Formula, Space group, Functional, Constant-volume heat capacity at 50 K [J/(mol K)], Constant-volume heat capacity at 100 K [J/(mol K)], Constant-volume heat capacity at 200 K [J/(mol K)], Constant-volume heat capacity at 298 K [J/(mol K)], Constant-volume heat capacity at 600 K [J/(mol K)], Constant-volume heat capacity at 1000 K [J/(mol K)]
SrAu2F8, "I-4, #82", r2SCAN, 74, 136, 201, 231, 262, 270